Computed values

Pb in Cu at 600 K by r2SCAN meta-GGA -> GB segregation free energy -0.881 eV, minimum segregation energy -1.33 eV, change in crystal volume due to one solute atom 14.3 Å3